Computed values

r²SCAN with HSE06 band edges gives Br_Se in AgCu₂PSe₄ in I4̄2m (at the chemical potential limit most favorable to the defect) (remark: further charges may be stable) a formation energy with Fermi level in mid gap of 1.44 eV.
r²SCAN+U+rVV10 gives Ni3BrCl7 in Cm a magnetisation of 0.20 T and a spin polarisation at Fermi level of 99 %.
r2SCAN meta-GGA predicts that the (101) surface of TmPO4 in I41/amd (ending in Tm over 2 O) has a surface energy of 1.37 J/m².
r2SCAN meta-GGA predicts that the (101̄3) CoBO₃ surface in P3̄1c (ISPIN = 1) (remark: may be polar) has a surface energy of 1.64 J/m².
r2SCAN meta-GGA predicts that the (001) surface of Zr2Sn in Pnma (ending in Zr over Sn) has a work function of 3.54 eV.
r2SCAN meta-GGA predicts that Sc₂WAl₃ in P6₃/mmc has a states at the Fermi level of 0.48 per eV per atom.
r²SCAN+rVV10 predicts that the cubic VH₂(111)/rhombohedral Sb₂Te₃(0001) interface has a shortest distance across of 2.61 Å and an interface dipole of 0.13 eV.
HSE06 + spin-orbit coupling gives valence-band holes in LiBeP in P4/nmm a highest power factor over relaxation time (300 K) of 22 ×10¹⁰ W/(m K² s), a highest power factor over relaxation time (600 K) of 51 ×10¹⁰ W/(m K² s) and a highest power factor over relaxation time (900 K) of 84 ×10¹⁰ W/(m K² s).